Calculations on P41212 SiO2(001) on P2/c GdTaO4(11-1) with r²SCAN+rVV10 with HSE06 band edges (remark: 4f levels left out) yield a valence offset (film less substrate) of -0.39 eV and a conduction offset (film less substrate) of 1.57 eV.
Calculations on an AlInAs2 (112) [zincblende (110)]/Zn2SnO4 (010) [spinel (110)] junction with r²SCAN+rVV10 with HSE06 band edges yield a valence offset (film less substrate) of 2.15 eV and a conduction offset (film less substrate) of 0.74 eV.
Calculations on a NbFeSb (110)/AlInAs2 (100) [zincblende (110)] junction with r²SCAN+rVV10 with HSE06 band edges yield a valence offset (film less substrate) of 0.66 eV and a conduction offset (film less substrate) of 0.51 eV.
Calculations on a Zn2SnO4 (001) [spinel (100)]/AgAlSe2 (101) junction with r²SCAN+rVV10 with HSE06 band edges yield a valence offset (film less substrate) of -1.39 eV and a conduction offset (film less substrate) of -0.885 eV.
Calculations on I-42d AgInSe2(110) on I-42d CuGaTe2(110) with r²SCAN+rVV10 with dielectric-dependent hybrid r²SCAN band edges (remark: not checked against measurements) yield a valence offset (film less substrate) of -0.86 eV and a conduction offset (film less substrate) of -0.95 eV.
Calculations on a CrN (100)/BaSiO3 (001) junction with r²SCAN+rVV10 with HSE06 band edges yield a valence offset (film less substrate) of 3.18 eV and a conduction offset (film less substrate) of -1.66 eV.
With r²SCAN+rVV10 with HSE06 band edges, we obtain for a cubic GeTe (110)/CuGaSe2 (101) junction a valence offset (film less substrate) of 0.947 eV and a conduction offset (film less substrate) of -0.135 eV.
Calculations on a SrO (100)/Cu3TaSe4 (100) junction with r²SCAN+rVV10 with HSE06 band edges yield a valence offset (film less substrate) of -0.07 eV and a conduction offset (film less substrate) of 2.31 eV.